Calculated properties

Compound, Symmetry, Case, Functional, Remark, Result
triclinic C17H14ClFN2O, "P-1, No. 2", -, r2SCAN+rVV10, -, calculated bandgap energy 2.90 eV
TaRuPtCu, Pmmm, -, MACE-MPA-0 (machine-learned potential), without LO-TO splitting, highest optical phonon frequency at Γ 217 1/cm
orthorhombic Rb3Al2(PO4)3, "Cmc21, No. 36", -, r2SCAN, -, E above hull 6 meV per atom; crystal binding energy relative to isolated atoms 5.40 eV/atom; mass per unit volume 3.02 g/cm3
orthorhombic Rb2KAuO2, "Pnnm, No. 58", -, r2SCAN+rVV10, -, electron effective mass along the b axis 1.1 mₑ; electron effective mass along a 1.1 mₑ; c-axis electron effective mass 1.2 mₑ
monoclinic Cs2PuI2Cl4, "C2/m, No. 12", -, r2SCAN+rVV10, -, magnetization M 0.00 μB per atom
tetragonal BaYS2F, "P4/mmm, No. 123", -, r2SCAN+rVV10, -, electron effective mass in the ab plane 0.29 mₑ; c-axis electron effective mass 1.7 mₑ
"amorphous germanium-arsenic-selenium (26 at.% Ge, 36 at.% As and 38 at.% Se)", -, -, r2SCAN with HSE06's shift, "a learned potential made the glass; this method failed a lab check: Tauc gap, between like materials", calculated E_g (Tauc) 1.184 eV
trigonal CsHgAl2I8, "P-3, No. 147", -, r2SCAN+rVV10 shifted to the HSE06 gap, -, calculated blueshift of the absorption onset from the bandgap 0.11 eV; direct absorption onset at α = 10 μm⁻¹ 0.81 eV; direct optical absorption coefficient α at λ = 589 nm 0.59 per μm
Zr2Co2Si, Cmmm, -, r2SCAN, -, Co quadrupolar coupling constant C_Q (absolute value) 89.0 MHz; max. NQR freq. (Co) 18.9 MHz; principal EFG component V_zz at the Si site -6.56 ×10²¹ V/m²; Si quadrupolar asymmetry parameter η_Q 0.76
La6In5Sn, Immm, -, r2SCAN, -, E_form -0.67 eV/atom
trigonal NaTiIO6, "P-31c, No. 163", -, r2SCAN shifted to the HSE06 gap, -, direct absorption onset at α = 1 μm⁻¹ 4.32 eV; calculated blueshift of the absorption onset from the bandgap 0.45 eV; direct absorption onset at α = 10 μm⁻¹ 4.89 eV; direct optical absorption coefficient α at λ = 589 nm 0.00 per μm; photovoltaic efficiency limit of a 0.5 μm film from direct optical transitions 0.0 %
cubic La3Ir3Sb4, "I-43d, No. 220", -, r2SCAN, -, ħω_p 1.12 eV; √⟨v_F²⟩ 1.51 ×10⁵ m/s; figure of merit ρ_0λ 66.7 ×10⁻¹⁶ Ω m²
Al2VO(BO3)2, R32, -, r2SCAN+U and HSE06, -, optical dielectric constant 2.57; ionic part of the relative permittivity 2.45; refractive index 1.60; birefringence magnitude 0.105; reflectance in the transparent region below the gap 0.054; electronic polarizability α_e 11.8 Å³ per formula unit
monoclinic BaGeV2O8, "C2/m, No. 12", -, HSE06, -, calculated bandgap energy 4.67 eV
orthorhombic Au4Al3Sn, "Pmm2, No. 25", -, r2SCAN, -, width of the photon-energy range with hyperbolic dispersion 0.00 eV; average interband contribution to Im(ε) in the 800–2500 nm range 51
orthorhombic Sr2MnHfSe5, "Cmc21, No. 36", -, r2SCAN+rVV10, without LO-TO splitting, highest optical phonon frequency at Γ 280 1/cm
monoclinic SrPb2OsO6, "P21/c, No. 14", -, r2SCAN, -, principal EFG component V_zz at the Sr site -8.11 ×10²¹ V/m²; Sr quadrupolar asymmetry parameter η_Q 0.42; Sr quadrupolar coupling constant C_Q (absolute value) 59.8 MHz; max. NQR freq. (Sr) 9.82 MHz; Pb quadrupolar asymmetry parameter η_Q 0.96
monoclinic Ag2SnF8, "C2/m, No. 12", -, HSE06, -, calculated bandgap energy 2.59 eV
PbTiO3/AgSbO3 on SrTiO3(001), -, -, a dielectric-dependent hybrid + spin-orbit coupling, this method failed a lab check: barrier for electrons, conduction band offset (AgSbO3 relative to PbTiO3) -1.916 eV
monoclinic SrGeRuO5, "C2/c, No. 15", at 600 K, r2SCAN, -, lattice thermal conductivity 2.8 W/m-K; κ_lat without phonon-isotope scattering 2.9 W/m-K; lattice thermal conductivity of a polycrystal with 100 nm grains 2.4 W/m-K; lattice thermal diffusivity α_L 0.96 mm²/s; ρc_v 2.97 MJ/(m³ K); heat-capacity-weighted relative anharmonic linewidth (% of phonon frequency) 4.1
hexagonal CaPd6Sn4, "P-6m2, No. 187", -, r2SCAN, -, worst-axis ρ_0λ 26.3 ×10⁻¹⁶ Ω m²
rhombohedral Li2PbSnCl6, "R3, No. 146", -, HSE06, -, calculated bandgap energy 4.49 eV
tetragonal FePd2Cu, "P4/mmm, No. 123", -, EAM (force field), doubtful: it relaxed to a cell whose proportions differ from the given one's by over 8%; without LO-TO splitting, highest optical phonon frequency at Γ 245 1/cm
Rb2MnCl5, I4mm, -, r2SCAN+U+rVV10, -, effective density of states in the valence band at 300 K 4.3e+19 per cm³; VB1–VB2 splitting in the spin channel of the VBM 0.50 eV; energy spacing ΔE between the α- and β-spin valence-band tops 0.64 eV